K2S3 (Cmc21) by GGA-PBEsol => cell volume V 523.2 Å³, number of atoms in the cell 20, volume per atom 26.16 Å³
NaCrO2 (C2/m) by PET-OMat-S (machine-learned potential) (remark: doubtful: this method may have relaxed the cell to another structure than the given one) => unit cell volume 85.99 Å³, number of atoms in the cell 8
PdSnSe4 (P21/c) by r²SCAN+rVV10 => unit cell volume 285.2 Å³, number of atoms in the cell 12
AgInS2O8 (C2/m) by r²SCAN => volume of the conventional unit cell (24 atoms) 325.3 Å³